Computed values

MS-PBEl gives the magnesium mercury lead phosphide MgHgPb2P4 (I-4, no. 82) a volume of the conventional unit cell of 433.7 Å³ and a number of formula units Z of 2. r2SCAN+rVV10 gives Sr4PdAu (C2/c) a volume of the conventional unit cell of 948.0 Å³, a number of formula units Z of 4 and a volume per atom of 39.50 Å³. DFT-PBEsol predicts that tetragonal strontium hafnate (I4/mcm, no. 140) has a volume of the conventional unit cell (Z = 4) of 268.8 Å³. DFT-PBE predicts that Pt6GeSi2 (P-62m) has a volume of the conventional unit cell of 137.3 Å³ and a number of formula units Z of 1.